r2SCAN run on PdPtSi in P-62m finished: mean Bader effective charge QB of Pd = -0.12 e, mean Bader effective charge QB of Pt = -1.13 e, mean Bader effective charge QB of Si = 1.25 e
r2SCAN+U run on hausmannite (Mn3O4) finished: occupation n_3d per Mn atom = 5.0, centre of gravity of the occupied Mn 3d states with respect to the top of the valence band = -3.29 eV, occupation n_2p per O atom = 5.1, centre of gravity of the occupied O 2p states with respect to the top of the valence band = -3.82 eV
LAK run on HfPdSb in P-62m, +1% (0001) biaxial strain finished: density of states within about 0.2 eV of the Fermi energy = 0.730 states/eV per atom
r2SCAN run on hexagonal La2O3 in P-3m1, Al on La's site next to N on O's site (remark: the host may rearrange around Al_La–N_O(+7); Al_La–N_O(+7) may not be converged; Al_La–N_O(+5) may not be converged) finished: charge-state transition level (5+/7+) referenced to the VBM = -0.21 eV
r2SCAN+U+rVV10 run on Cl6MnSbTl in P312 finished: abs(m_spin) on Mn (SOC) = 4.50 Bohr magnetons
r2SCAN+U run on MgNi2O3 in Immm finished: energy above hull (E_hull) = 3 meV per atom, density = 5.72 g/cc
r2SCAN+rVV10 run on Ba5Al2S8 in Cmce finished: electron m* (∥ b) = 0.76 m_0, c-axis electron effective mass = 1.0 m_0, a-axis electron effective mass = 1.3 m_0
r2SCAN run on CaLaPd5Sb2 in P4/mmm finished: total DOS at the Fermi energy calculated with SOC = 0.22 per eV per atom